* FrCuThS3 (Cmcm, No. 63): HSE calculated min. direct gap 2.95 eV, calculated Eg (with SOC) 2.92 eV, calculated lowest direct bandgap including spin-orbit interaction 2.95 eV
* AgBi3O2(PO4)2 (P1), electrons: HSE06 with spin–orbit coupling Seebeck coefficient at 300 K and a carrier concentration of 1e+18 cm⁻³ -607 uV/K, Seebeck coefficient at 300 K and a carrier concentration of 1e+19 cm⁻³ -410 uV/K, Seebeck coefficient at 300 K and a carrier concentration of 1e+20 cm⁻³ -219 uV/K, Seebeck coefficient at 300 K and a carrier concentration of 1e+21 cm⁻³ -65 uV/K
* ilmenite-type CaSnO3, CB electrons: PBEsol on HSE06 bands a-axis conductivity mass at 300 K 0.37 m_e, c-axis conductivity mass at 300 K 0.46 m_e
* RbKZn2P2 (P-3m1, No. 164): r2SCAN+rVV10 energy above the convex hull 0.0 meV/atom, cohesive energy per atom 2.60 eV atom⁻¹, density 3.56 g/cm³
* RbAuSe2 (P4/mbm, No. 127): GGA-PBEsol ΘD (elastic) 144.9 K
* Y3Co7Ni2 (R-3m, No. 166): r2SCAN with spin–orbit coupling magnetocrystalline anisotropy constant 1.99 MJ/m³, magnetocrystalline energy 0.31 meV per magnetic atom, μ₀H_a 7.5 T, magnetic hardness parameter √(K/(μ₀M_s²)) 2.36, theoretical (BH)_max 90 kJ/m³, spin part of the magnetisation 0.67 T
* Cr3Te4 (C2/m, No. 12), neutral missing Cr atom, site 2a at 0 0 0, Cr-rich: r2SCAN+rVV10 formation energy before relaxation 0.62 eV, total magnetic moment change ΔM -5.9 Bohr magnetons
* CsTlGeO2Se (P-1): r2SCAN+rVV10 number of electrons in occupied 5p states per Cs atom 5.9, occupied Cs 5p band center relative to the valence band maximum -8.08 eV, number of electrons in occupied 6s states per Tl atom 1.8, occupied Tl 6s band center relative to the valence band maximum -4.22 eV, number of electrons in occupied 6p states per Tl atom 0.8, occupied Tl 6p band center relative to the valence band maximum -2.40 eV
* Np2Rh3As (R-3m, No. 166): r²SCAN minimal coincident interface area with diamond(001) within 2% mismatch 95 Å², film strain on (001) diamond in the best-matching simple epitaxial relationship 9.9 %
* La2Zn2AsSbO2 (P4mm, No. 99), +0.8% biaxial strain in the (001) plane: GGA-PBEsol lowest zone-center optical phonon frequency (negative if imaginary) 53.21 cm^-1
* Nb8Fe (Fmmm): r²SCAN average volume per atom 17.3 Å^3/atom
* La4Ni3O10 (I4/mmm): r2SCAN+U resistivity–mean free path product along the worst axis 575 ×10⁻¹⁶ Ω m², spin polarization of the current 100 %